Calculated properties

Al3Cu3Ru in R3m by r2SCAN meta-GGA => volume of the conventional unit cell (hexagonal axes, Z = 3) 280.7 Å³, volume per atom 13.37 Å³
CHf3S3 in P21/m by r2SCAN meta-GGA => unit cell volume (14 atoms) 247.4 Å³
S2Sn5Te3 in Cm by DFT (PBEsol) => cell volume V (20 atoms) 556.7 Å³, volume per atom 27.84 Å³
TaVN2 in P-6m2 by r2SCAN meta-GGA => cell volume 38.88 Å³, number of atoms in the cell 4, volume per atom 9.720 Å³
O6RuSr2Ta in P4/mmm by DFT (PBE) => volume of the unit cell (Z = 1) 130.4 Å³
Mg4S5Zn in R-3m by PET-MAD-S 1.6 (machine-learned potential) => cell volume (hexagonal axes) 521.4 Å³, number of formula units Z 3
Ge5STe4 in Cm by PET-OMAD-S (machine-learned potential) => unit cell volume (20 atoms) 498.5 Å³, volume per atom 24.93 Å³
AlInO3 in Cm by DFT (PBE) => volume of the unit cell (Z = 4) 234.8 Å³
CuHf in P4/nmm by r2SCAN meta-GGA => conventional cell volume 66.72 Å³, number of atoms in the cell 4, volume per atom 16.68 Å³
At2Ge in P63mc by rev-vdW-DF2 => cell volume 228.7 Å³, number of atoms in the cell 6
HgSeTe4Zn4 in Cm by Stillinger-Weber (force field) => unit-cell volume 562.0 Å³, number of atoms in the cell 20
AlMoRu in I4mm by r2SCAN meta-GGA => conventional cell volume 85.05 Å³, number of atoms in the cell 6
AgCr in P4/nmm by r2SCAN meta-GGA => volume of the unit cell (Z = 20) 610.8 Å³
K4Li3NaS2Se2 in Fmm2 by r²SCAN+SOC => unit cell volume (48 atoms) 1157 Å³
shandite (Ni3Pb2S2) by PET-OMat-S (machine-learned potential) => volume of the conventional unit cell (hexagonal axes, 21 atoms) 382.4 Å³, volume per atom 18.21 Å³
CaCu4Ni2 in I4/mmm by r²SCAN+rVV10 => volume of the unit cell (Z = 2) 183.5 Å³
Cs2AgPBr6 in P4/mmm by r2SCAN meta-GGA => cell volume 319.4 Å³, number of atoms in the cell 10
SiZr2 in I4/mmm by r²SCAN+rVV10 => conventional cell volume (12 atoms) 232.2 Å³
FMnSe3V in Cm by r²SCAN+rVV10 => unit-cell volume (Z = 24) 2722 Å³
Ga3Mn2Ti in Cmmm by r2SCAN meta-GGA (remark: doubtful) => conventional cell volume 175.4 Å³, number of atoms in the cell 12
AlB3P4 in Pmm2 by PBE+D3(BJ) => unit-cell volume (8 atoms) 134.7 Å³
CoGa8Zr2 in P4/mmm by r2SCAN meta-GGA => unit-cell volume 179.1 Å³, number of formula units Z 1
AuGeP in R3m by r2SCAN meta-GGA => cell volume (hexagonal axes) 195.8 Å³, number of formula units Z 3
NaBrO3 in P213 by MS2 => volume of the conventional unit cell 299.6 Å³, number of formula units Z 4